DFT results

With r2SCAN+rVV10, we obtain for GaN(10-10) (P63mc) on top of MgTi2O5(110) (Cmcm) a W_sep of 1.77 J m-2, a closest atomic contact across the interface of 1.92 Å and an interfacial dipole of 0.05 eV.